| Crystal | Space group | Case | Theory | Remark | Result |
|---|---|---|---|---|---|
| Cd2As2PI | C2/c, no. 15 | - | r²SCAN+rVV10 | - | principal EFG component V_zz at the Cd site -15.4 ×10²¹ V/m²; cadmium electric field gradient (EFG) asymmetry parameter 0.62; principal EFG component V_zz at the As site -20.0 ×10²¹ V/m²; arsenic electric field gradient (EFG) asymmetry parameter 0.59; As quadrupolar coupling constant C_Q (absolute value) 150 MHz; maximum arsenic nuclear quadrupole resonance (NQR) frequency 79.4 MHz |
| AlPt5P | P4/mmm, no. 123 | - | r²SCAN | - | stiffness matrix element C11 326 GPa; stiffness matrix element C12 232 GPa; stiffness matrix element C13 169 GPa; stiffness matrix element C33 377 GPa; stiffness matrix element C44 71.1 GPa; stiffness matrix element C66 143 GPa |
| Cs3RbCl4 | Cmmm | - | r²SCAN+rVV10 | - | convex hull distance ΔE_hull 36 meV per atom; cohesion energy 3.34 eV/atom; volumetric mass density 3.26 g/cm^3 |
| Mg6SeS5 | C2/m | electrons | HSE06 with spin–orbit coupling | - | maximum PF/τ at room temperature 7.4 ×10¹⁰ W/(m K² s); maximum PF/τ at 600 K 20 ×10¹⁰ W/(m K² s); maximum PF/τ at 900 K 38 ×10¹⁰ W/(m K² s) |
| L12 NiPt3 | - | +4.5% [110]/[001] shear strain | vdW-DF-C09 | - | electronic DOS in a window of about ±0.2 eV centered on the Fermi energy 1.582 states/eV per atom; Fermi velocity averaged over the Fermi surface 2.935 10⁵ m/s; spin polarisation near the Fermi level -43.26 %; maximum spin magnetic moment on a single atom 0.712 Bohr magnetons; shear stress τ 5.862 GPa |
| VPd3Au12 | P4/mmm | neutral Pd-on-Au antisite (site 2 of 5), 32-atom cell, from the pure elements | r²SCAN+D3(BJ) | doubtful: it includes the strain energy of another functional's geometry | ΔE_f -0.13 eV |
| Ba2Sc2Sn2O | I4/mmm | - | r²SCAN | - | reflectivity at 450 nm 37 %; reflectivity at 550 nm 41 %; reflectivity at 633 nm 36 %; reflectivity at 650 nm 38 % |
| ludwigite-type Ni2AlO5B | - | - | r²SCAN+U and HSE06 | - | highest LO frequency of the IR-active modes 1402 cm^-1 |
| InPd8Fe2 | C2/m, no. 12 | - | r²SCAN | - | n(In 5p) per atom summed over filled states 2.1; In 5p-band center vs. E_F (occupied states) -3.61 eV |
| O2PtF6 | R-3, no. 148 | - | r²SCAN+rVV10 | - | spin polarisation P(E_F) -100 % |
| Sb4Se3S3 | Pmc21 | Sb vacancy, site 2b at 0.5 0.42 0.94 | HSE06 | further charges may be stable | (1+/3−) thermodynamic transition level above the valence band edge 0.73 eV; (1+/3−) thermodynamic transition level below the conduction band edge 0.76 eV |
| PtSeO3 | C2/m, no. 12 | - | r²SCAN+rVV10 | - | mean Bader basin volume V_Bader of Pt 19.9 Å^3; mean Bader basin volume V_Bader of Se 15.3 Å^3; mean Bader basin volume V_Bader of O 12.6 Å^3 |